Simulation summary

formula & space group & system & functional & remark & result \\
\hline
InAg2SbSe4 & Cmme & - & PBEsol & - & density of electronic states g(E) within roughly 0.4 eV on either side of the Fermi level 0.276 states/eV per atom \\
Li5ReO6 & C2/m & interstitial Li, in the growth that favours it most & r2SCAN with HSE06 band edges & further charges may be stable & formation energy with the Fermi level at midgap -0.65 eV \\
PtAg2F6 & P-3m1 & - & PBEsol & - & electron effective mass 1.16 m0 \\
CuAcRbO3 & C2/m & - & HSE06 & - & theoretical energy gap 3.09 eV \\